Simulation summary

a film of crystalline Nb₃TiN₄ on a-HfSiO₄, interfacial oxygen 7 nm⁻² was studied in r²SCAN (remark: a learned potential made the glass), where its work function Φ of the detached electrode equals 6.005 eV. Within r²SCAN, Rb₂Ca(CO₃)₂ in R3̄m is found to have a heat of formation of -2.2 eV atom⁻¹. Within r²SCAN, Ba₂Pb₂Cu₂TaO₈Cl in P4/mmm is found to have an energy above the ground-state hull of 6 meV atom⁻¹, a cohesive energy per atom of 5.21 eV atom⁻¹, a theoretical density of 7.83 g cm⁻³ and a formation energy with SOC of -2.082 eV atom⁻¹. Mg2Pd4SnSb in R-3m was studied in r²SCAN, where its highest zero-field quadrupole resonance frequency of the Sb nuclei equals 5.79 MHz. Within r²SCAN, ordered Li₃As₀.₅P₀.₅ in P6̄m2 is found to have a cell volume per atom of 15 Å³ per atom. a F4̄3m ZnTe(110)/Imma NiFe₂O₄(100) [spinel (110)] heterostructure was studied in r2SCAN+rVV10 with HSE06 band edges, where its valence band offset of ZnTe with respect to NiFe₂O₄ equals 1.22 eV and its conduction band offset of ZnTe with respect to NiFe₂O₄ equals 0.74 eV. CsLuF₄ in Cmcm was studied in r²SCAN, where its magnitude of the Lu quadrupole coupling constant equals 1582 MHz and its highest zero-field quadrupole resonance frequency of the Lu nuclei equals 339 MHz. Within HSE06, CsCuS in Cmcm is found to have a calculated direct gap Eg^dir of 2.62 eV and a calculated band gap including spin-orbit coupling of 2.61 eV. Within r²SCAN, La₃NiRh₂In₂Sn in Amm2 is found to have an orbital-resolved DOS at EF for La 5d (eV⁻¹ per La atom) of 0.62, an orbital-resolved DOS at EF for La 4f (eV⁻¹ per La atom) of 0.087, an orbital-resolved DOS at EF for Ni 3d (eV⁻¹ per Ni atom) of 0.54, an orbital-resolved DOS at EF for Rh 4d (eV⁻¹ per Rh atom) of 0.38, an orbital-resolved DOS at EF for In 5s (eV⁻¹ per In atom) of 0.030 and an orbital-resolved DOS at EF for In 5p (eV⁻¹ per In atom) of 0.50. AgGeTeO₆ in C2/c was studied in r²SCAN (remark: without LO-TO splitting), where its maximum zone-center phonon frequency (no LO-TO splitting) equals 715 cm-1. Within r2SCAN+rVV10, C₂H₆Ag₂N₁₂ in C2/c is found to have an average Bader volume per Ag atom of 19.7 Å^3, an average Bader volume per C atom of 5.1 Å^3, an average Bader volume per N atom of 12.5 Å^3 and an average Bader volume per H atom of 3.6 Å^3. Within HSE06, a Si–La defect pair (SiHf–LaHf) in polar orthorhombic HfO₂ in Pca2₁ (remark: some electrons of La_Hf–Si_Hf(-3) may be the host's own) is found to have a metastable (2−/3−) defect level above the top of the valence band of 5.19 eV and a metastable (2−/3−) defect level below the bottom of the conduction band of 0.90 eV. Within r2SCAN shifted to the HSE06 gap, TlPuHF₆ in P1 is found to have a refractive index at 589 nm in a direction 35° from the b axis of 1.59, a 589 nm refractive index along an indicatrix axis inclined at 31° to a of 1.64 and a refractive index n for 589 nm light polarised at 30° to the c axis of 1.69. MgSbAsO₆ in P3̄1c was studied in r²SCAN, where its avg. on-site spring constant k of Mg equals 105 N/m, its avg. on-site spring constant k of Sb equals 646 N/m, its avg. on-site spring constant k of As equals 585 N/m and its avg. on-site spring constant k of O equals 269 N/m. Within r2SCAN+U, CuNi₂O₄ in Fd3̄m is found to have an ε2 at 633 nm of 4.2. NaLiTlCl₃ in P2₁/m was studied in r2SCAN with spin–orbit coupling, where its SOC-induced valence-band spin splitting equals 0.00 meV, its valence-band linear Rashba/Dresselhaus spin-splitting coefficient equals 0.00 eV Å, its conduction-electron spin splitting equals 0.00 meV and its k-linear conduction-band spin-splitting coefficient equals 0.00 eV Å. Within r2SCAN+U, SrMn₆O₁₂ in C2/m is found to have an electric field gradient Vzz at Sr of 9.52 ×10²¹ V/m², an electric field gradient asymmetry η at the strontium nucleus of 0.40, a magnitude of the Sr quadrupole coupling constant of 70.2 MHz and a highest zero-field quadrupole resonance frequency of the Sr nuclei of 11.5 MHz. a R3̄m CuAlO₂(011̄2)/P6₃mc CdS(101̄0) heterostructure was studied in r2SCAN+rVV10 with HSE06 band edges, where its valence band offset of CuAlO₂ with respect to CdS equals 0.49 eV and its conduction band offset of CuAlO₂ with respect to CdS equals 1.80 eV. Cs2Li2SiTe4 in P-1 was studied in r2SCAN+rVV10, where its energy above the ground-state hull equals 0.0 meV atom⁻¹, its cohesive energy per atom equals 3.14 eV atom⁻¹, its theoretical density equals 4.21 g cm⁻³ and its formation energy with SOC equals -0.955 eV atom⁻¹. an In₀.₁₈₇₅Al₀.₁₂₅Ga₀.₆₈₇₅As₀.₃₇₅P₀.₆₂₅/In₀.₀₆₂₅Al₀.₀₆₂₅Ga₀.₈₇₅As₀.₈₁₂₅P₀.₁₈₇₅ heterostructure, pseudomorphic on GaAs(001) was studied in HSE06 with spin–orbit coupling, where its conduction band offset of In₀.₀₆₂₅Al₀.₀₆₂₅Ga₀.₈₇₅As₀.₈₁₂₅P₀.₁₈₇₅ with respect to In₀.₁₈₇₅Al₀.₁₂₅Ga₀.₆₈₇₅As₀.₃₇₅P₀.₆₂₅ equals -0.178 eV, its valence band offset of In₀.₁₈₇₅Al₀.₁₂₅Ga₀.₆₈₇₅As₀.₃₇₅P₀.₆₂₅ with respect to In₀.₀₆₂₅Al₀.₀₆₂₅Ga₀.₈₇₅As₀.₈₁₂₅P₀.₁₈₇₅ equals -0.181 eV, its calculated Eg(In₀.₁₈₇₅Al₀.₁₂₅Ga₀.₆₈₇₅As₀.₃₇₅P₀.₆₂₅) equals 1.82 eV and its calculated Eg(In₀.₀₆₂₅Al₀.₀₆₂₅Ga₀.₈₇₅As₀.₈₁₂₅P₀.₁₈₇₅) equals 1.46 eV. Pt2Te4Cl in R-3m was studied in r2SCAN+rVV10, where its electronic density of states N(EF) with SO coupling equals 0.29 per eV per atom. Within r2SCAN+rVV10, K2AuP in Cmcm (at 300 K) is found to have a lattice thermal conductivity along the a axis of 1.6 W/(m K), a LTC along the b-axis of 1.3 W/(m K) and a lattice part of the thermal conductivity along c of 1.4 W/(m K). Within r2SCAN+rVV10 with HSE06 band edges, the Ir(001)–α-silicon nitride-type Si₃N₄(101̄0) interface is found to have a barrier height ΦBn of 4.19 eV. Electrons in Ag₂MgSnTe₄ in I4̄2m was studied in r2SCAN with spin–orbit coupling (remark: The undoped crystal's own electrons and holes change the coefficient by 10 μV/K or more up to 10¹⁸ per cm³ at 600 K and up to 10¹⁹ at 900 K, and the second set's often at heavier doping and lower temperature too. Those values hang on the gap, and on giving electrons and holes the same relaxation time. r2SCAN usually makes a gap too narrow. HSE06 gives these bands a gap of 0.64 eV), where its peak thermoelectric power factor per relaxation time at 300 K equals 4.4 ×10¹⁰ W/(m K² s), its peak thermoelectric power factor per relaxation time at 600 K equals 13 ×10¹⁰ W/(m K² s) and its peak thermoelectric power factor per relaxation time at 900 K equals 23 ×10¹⁰ W/(m K² s). Within r²SCAN, MgGaF₅ in C222₁ is found to have a cell volume per atom of 11 Å³ per atom. Within r²SCAN, TlHI₂ in I4/mcm is found to have a theoretical density of 5.633 g cm⁻³, a mean nearest-neighbour (NN) spacing of 2.347 Å, a length of lattice vector a of 8.076 Å, a c of 8.302 Å and an average distance from I to the nearest atom of 1.911 Å. Within r²SCAN, Ca₂Pt₄GaGe₃ in P4̄m2 is found to have a magnitude of the Ga quadrupole coupling constant of 16.9 MHz and a highest zero-field quadrupole resonance frequency of the Ga nuclei of 8.45 MHz. Within r2SCAN+U, Li2Ni5MnO8 in Immm is found to have a maximum atomic magnetic moment μ_max of 2.69 μ_B, a magnetization of 0.08 T and an energy gain of the FM state over the most stable alternative spin configuration of -85 meV per magnetic atom. MgAg₁₂Ga₃ in P4/mmm was studied in r²SCAN (remark: metallic, and in good metals electrons carry most of the heat), where its bulk-to-shear modulus ratio equals 4.37, its longitudinal sound velocity vL equals 3.64 km/s, its sound velocity vT (shear mode) equals 1.53 km/s, its mean acoustic wave velocity equals 1.73 km/s, its TD equals 200 K and its minimum lattice thermal conductivity κ_min equals 0.56 W/(m K). Within r²SCAN, Ca₂Ni₄GeSb₃ in P4̄m2 is found to have a product of resistivity and electron mean free path along the least favourable axis of 19.3 ×10⁻¹⁶ Ω m². Within r2SCAN with HSE06 band edges, Na-site Gd (GdNa) in Na₃BP₂ in P2₁/c (4e site (0.24, 0.07, 0.98)) (remark: 4f levels left out) is found to have a (2+/+) defect level above the top of the valence band of 1.21 eV, a (2+/+) defect level below the bottom of the conduction band of 1.40 eV, a (+/0) defect level above the top of the valence band of 1.71 eV, a (+/0) defect level below the bottom of the conduction band of 0.90 eV and a (0/−) defect level above the top of the valence band of 2.28 eV. Within PBEsol, Tl-site Pb (PbTl) (site 1 of 2) in ordered Cs₀.₅Rb₀.₅TlI₂ in P2/m (1 of 8 replaced) is found to have a substitution energy E_sub of 1.5 eV.